| Compound | Space group | Functional | Peak p-type ZT at 300 K with the calculated lattice thermal conductivity |
|---|---|---|---|
| Ag2CdSSiTe3 | Cm | derived from AMSET without the carriers' screening of phonons (r2SCAN's bands fitted to HSE06's, with spin-orbit coupling), and from the phonons' Boltzmann equation (r2SCAN+rVV10) | 0.30 |